Calculated properties

Calculations on ZrTiS6 (Pm) with r2SCAN+D3(BJ) yield a mean distance from S to its nearest neighbour of 2.210 Å.